Simulation summary

LaGeBO₅ (space group P3₁)
functional: r2SCAN
remark: signs depend on the cell's orientation
piezoelectric modulus e11: 0.25 C/m²
piezoelectric modulus e14: 0.13 C/m²
piezoelectric modulus e15: 0.01 C/m²
piezoelectric modulus e22: 0.01 C/m²
piezoelectric modulus e31: 0.19 C/m²
piezoelectric modulus e33: -0.12 C/m²

Mg₂ZnS₃ (space group Cc)
functional: r2SCAN
remark: signs depend on the cell's orientation
piezoelectric modulus e11: 0.21 C/m²
piezoelectric modulus e12: -0.22 C/m²
piezoelectric modulus e13: 0.01 C/m²
piezoelectric modulus e15: 0.15 C/m²
piezoelectric modulus e24: 0.14 C/m²
piezoelectric modulus e26: -0.21 C/m²

CaY₃Ti₄O₁₂ (space group P1)
functional: r2SCAN+U and HSE06
remark: signs depend on the cell's orientation
piezoelectric modulus e21: -0.11 C/m²
piezoelectric modulus e22: 0.07 C/m²
piezoelectric modulus e23: -0.16 C/m²
piezoelectric modulus e24: -0.05 C/m²
piezoelectric modulus e25: 0.04 C/m²
piezoelectric modulus e26: -0.21 C/m²

shortite Na₂Ca₂(CO₃)₃
functional: r2SCAN
remark: signs depend on the cell's orientation
piezoelectric modulus e15: 0.09 C/m²
piezoelectric modulus e24: 0.10 C/m²
piezoelectric modulus e31: 0.10 C/m²
piezoelectric modulus e32: 0.14 C/m²
piezoelectric modulus e33: -0.10 C/m²

Lu₃Y₁₃O₂₄ (space group P1)
functional: r2SCAN
remark: signs depend on the cell's orientation
piezoelectric modulus e11: 0.01 C/m²
piezoelectric modulus e12: 0.01 C/m²
piezoelectric modulus e13: 0.01 C/m²
piezoelectric modulus e14: 0.00 C/m²
piezoelectric modulus e15: 0.00 C/m²
piezoelectric modulus e16: 0.00 C/m²

CuSi₂P₃ (space group Cc)
functional: r2SCAN
remark: signs depend on the cell's orientation
piezoelectric modulus e11: 0.07 C/m²
piezoelectric modulus e12: -0.15 C/m²
piezoelectric modulus e13: 0.00 C/m²
piezoelectric modulus e15: 0.13 C/m²
piezoelectric modulus e24: 0.09 C/m²
piezoelectric modulus e26: -0.12 C/m²

AgAlP₂Se₆ (space group C2)
functional: r2SCAN+rVV10 and r2SCAN
remark: signs depend on the cell's orientation
piezoelectric modulus e14: 0.00 C/m²
piezoelectric modulus e16: 0.19 C/m²
piezoelectric modulus e21: 0.18 C/m²
piezoelectric modulus e22: -0.17 C/m²
piezoelectric modulus e23: 0.01 C/m²
piezoelectric modulus e25: 0.00 C/m²

MnTa₃(PO₄)₆ (space group P1)
functional: r2SCAN+U and HSE06
remark: signs depend on the cell's orientation
piezoelectric modulus e11: 0.12 C/m²
piezoelectric modulus e12: -0.09 C/m²
piezoelectric modulus e13: -0.02 C/m²
piezoelectric modulus e14: 0.18 C/m²
piezoelectric modulus e15: 0.14 C/m²
piezoelectric modulus e16: 0.16 C/m²

In₂AlP₃ (space group I-4m2)
functional: r2SCAN
remark: signs depend on the cell's orientation
piezoelectric modulus e15: 0.01 C/m²
piezoelectric modulus e31: 0.03 C/m²

YNbRh₂Bi₂ (space group Pmn2₁)
functional: r2SCAN
remark: signs depend on the cell's orientation
piezoelectric modulus e15: 0.48 C/m²
piezoelectric modulus e24: -0.30 C/m²
piezoelectric modulus e31: 0.62 C/m²
piezoelectric modulus e32: -0.23 C/m²
piezoelectric modulus e33: 0.21 C/m²

FeIn₂AlO₆ (space group R3)
functional: r2SCAN+U and HSE06
remark: signs depend on the cell's orientation
piezoelectric modulus e11: 0.07 C/m²
piezoelectric modulus e14: -0.04 C/m²
piezoelectric modulus e15: -0.50 C/m²
piezoelectric modulus e22: -0.09 C/m²
piezoelectric modulus e31: -0.72 C/m²
piezoelectric modulus e33: -2.18 C/m²

Na(H₃PO₄)(HSO₄) (space group P2₁)
functional: r2SCAN+rVV10 and r2SCAN
remark: signs depend on the cell's orientation
piezoelectric modulus e34: 0.13 C/m²
piezoelectric modulus e36: -0.12 C/m²

ZnTiSb₂O₆ (space group P1)
functional: r2SCAN
remark: signs depend on the cell's orientation
piezoelectric modulus e31: 0.14 C/m²
piezoelectric modulus e32: -0.01 C/m²
piezoelectric modulus e33: 1.33 C/m²
piezoelectric modulus e34: -0.11 C/m²
piezoelectric modulus e35: -0.58 C/m²
piezoelectric modulus e36: -0.09 C/m²

GaS (space group R3m)
functional: r2SCAN+rVV10 and r2SCAN
remark: signs depend on the cell's orientation
piezoelectric modulus e15: 0.03 C/m²
piezoelectric modulus e22: -0.15 C/m²
piezoelectric modulus e31: 0.01 C/m²
piezoelectric modulus e33: 0.02 C/m²

SrCa₂WN₄ (space group Pmn2₁)
functional: r2SCAN
remark: signs depend on the cell's orientation
piezoelectric modulus e15: 0.20 C/m²
piezoelectric modulus e24: 0.28 C/m²
piezoelectric modulus e31: 0.59 C/m²
piezoelectric modulus e32: 0.46 C/m²
piezoelectric modulus e33: -1.32 C/m²

Co₂FeGeO₆ (space group R3)
functional: r2SCAN+U and HSE06
remark: signs depend on the cell's orientation
piezoelectric modulus e11: 0.02 C/m²
piezoelectric modulus e14: -0.03 C/m²
piezoelectric modulus e15: 0.63 C/m²
piezoelectric modulus e22: 0.42 C/m²
piezoelectric modulus e31: 0.09 C/m²
piezoelectric modulus e33: 0.26 C/m²

CdZn₄Se₄S (space group Imm2)
functional: r2SCAN
remark: signs depend on the cell's orientation
piezoelectric modulus e15: -0.07 C/m²
piezoelectric modulus e24: 0.09 C/m²
piezoelectric modulus e31: -0.06 C/m²
piezoelectric modulus e32: 0.08 C/m²
piezoelectric modulus e33: 0.00 C/m²

CsLaP4O12 (space group P21)
functional: r2SCAN
remark: signs depend on the cell's orientation
piezoelectric modulus e14: -0.05 C/m²
piezoelectric modulus e16: -0.08 C/m²
piezoelectric modulus e21: -0.06 C/m²
piezoelectric modulus e22: -0.02 C/m²
piezoelectric modulus e23: 0.03 C/m²
piezoelectric modulus e25: 0.01 C/m²

γ-SeO₂ (space group Pmc2₁)
functional: r2SCAN+rVV10 and r2SCAN
remark: signs depend on the cell's orientation
piezoelectric modulus e15: 0.89 C/m²
piezoelectric modulus e24: 0.34 C/m²
piezoelectric modulus e31: 0.55 C/m²
piezoelectric modulus e32: 0.14 C/m²
piezoelectric modulus e33: 0.77 C/m²

Ge₃N₄ (space group I-43d)
functional: r2SCAN
remark: signs depend on the cell's orientation
piezoelectric modulus e14: -0.24 C/m²

2H-MoSeS
functional: r2SCAN+rVV10 and r2SCAN
remark: signs depend on the cell's orientation
piezoelectric modulus e15: 0.05 C/m²
piezoelectric modulus e31: 0.03 C/m²
piezoelectric modulus e33: 0.27 C/m²

Ba₂Ag₂TeSF₂ (space group P4mm)
functional: r2SCAN
remark: signs depend on the cell's orientation
piezoelectric modulus e15: 0.08 C/m²
piezoelectric modulus e31: -0.01 C/m²
piezoelectric modulus e33: 0.01 C/m²

MgCrTi(PO₄)₃ (space group R3c)
functional: r2SCAN+U and HSE06
remark: signs depend on the cell's orientation
piezoelectric modulus e15: -0.14 C/m²
piezoelectric modulus e22: 0.06 C/m²
piezoelectric modulus e31: -0.07 C/m²
piezoelectric modulus e33: -0.10 C/m²

KCu₂NbSe₄ (space group Ama2)
functional: r2SCAN+rVV10 and r2SCAN
remark: signs depend on the cell's orientation
piezoelectric modulus e15: 0.30 C/m²
piezoelectric modulus e24: 0.06 C/m²
piezoelectric modulus e31: 0.03 C/m²
piezoelectric modulus e32: 0.03 C/m²
piezoelectric modulus e33: 0.12 C/m²